Task: estimate the r²SCAN result for the (111) facet of L21 AlCrCo$_2$ (a half-occupied layer of Co termination above Cr).
Answer: vacuum work function 4.08 eV